DFT results

- PbSiO3 in P2/c, neutral O interstitial, 60-atom cell, from the pure elements: DFT (PBEsol) formation enthalpy 1.4 eV
- MgSm₂IrO₆ in P2₁/c: PET-OMat-S (machine-learned potential) volume 12 Å³ per atom
- Cs<sub>4</sub>Sb<sub>2</sub>O<sub>5</sub> in #8: HSE06 hybrid DFT high-frequency dielectric constant ε<sub>∞</sub> 3.12, RI 1.76, Δn 0.053, R (below E<sub>g</sub>) 0.077, high-frequency polarizability α<sub>∞</sub> 28.6 Å³ per formula unit
- ZnPdF<sub>6</sub> in #148, (01-12) surface plane: HSE06, as a correction to r²SCAN+rVV10 surface HSE06 ionization potential 11.01 eV, surface electron affinity χ calculated with HSE06 7.09 eV